According to r2SCAN shifted to the HSE06 gap, RbLiBiF6 [#163] has a direct optical absorption coefficient α at λ = 589 nm of 0.00 per μm.

According to DFT-HSE06, K3Cr2P3S12 [#14] (remark: it relaxed far from the starting structure) has a theoretical electronic band gap of 3.09 eV.

At the r2SCAN+SOC level, rhombohedral CrCl3 shows a MCA constant of -0.011 MJ/m³ and a spin magnetization of 0.39 T. In the lab, it shows a saturation magnetisation of 0.39 T (BiI3 type).

According to DFT (LDA), HgGeS [#59] (remark: doubtful: it includes the strain energy of another functional's geometry) has a ΔEf of -0.18 eV atom⁻¹.

At the optB88-vdW level, Mg2Pd2Zn [Immm] shows a cell volume per atom of 17.8 Å³ per atom.

At the r2SCAN with HSE06 band edges level, nitrogen replacing oxygen (N_O) in Sr-hardystonite (Sr2ZnSi2O7) (site 2c at 0 0.5 0.84) (remark: further charges may be stable) shows an acceptor level (-/0) above Ev of 2.15 eV and an acceptor level (-/0) below Ec of 3.66 eV.

According to DFT-r2SCAN, phosphorus replacing antimony (P_Sb) (site 3 of 4) in ordered In0.6Al0.4As0.2Sb0.8 [#5] (1 in 12) has a unit-cell parameter a of 6.255 Å, a b of 31.29 Å, a cell parameter along the c axis of 4.414 Å, an average bond length at the dopant site (4 nearest neighbors) of 2.457 Å and a lattice volume change on a per-atom basis of -2.352 %.

According to r2SCAN+U, La2NiIrO6 [#14] has an absolute value of eQV_zz/h at the nickel nucleus of 7.95 MHz and a highest nuclear quadrupole resonance frequency of nickel of 4.22 MHz.

At the DFT-r2SCAN level, Si–Ca–O–N glass (28.1 at.% Si, 10.4 at.% Ca, 51 at.% O and 10.4 at.% N) (remark: a learned potential made the glass) shows a static k value of 8.04.

According to DFT-r2SCAN, Zr2AuZn [#38] has a hyperbolic bandwidth of 0.00 eV and an interband ε2 averaged over 800–2500 nm of 38.

At the r2SCAN+SOC level, C6H2Cl3I [P21/c] shows a valence-band spin splitting of 0.00 meV, a VB spin-splitting coefficient α of 0.00 eV Å, a conduction-electron spin splitting of 0.00 meV and a conduction-band spin-splitting constant α of 0.00 eV Å.

At the PET-OMat-S (machine-learned potential) level, ordered Cs0.2Na0.8Cl [#71] shows a cell volume per atom of 28.0 Å³ per atom.